Computed values

Within r2SCAN, Cd3S2Te [No. 9] is found to have an energy relative to the Imm2 order of -1.720 meV/atom.